First-principles data

DFT-HSE06 predicts that CoN2F2 (space group P-3m1) has a theoretical Eg of 5.20 eV.
DFT-r2SCAN predicts that Ba2Y2S5 (space group C2/m) has a theoretical Eg of 0.95 eV.
DFT (LDA) predicts that monoclinic CH4N2S (space group P21/c, monoclinic) (at 2 gigapascals) has a theoretical Eg of 4.04 eV.
DFT-r2SCAN gives orthorhombic Sr3Zn2 (space group Immm, orthorhombic) a theoretical Eg of 0.00 eV.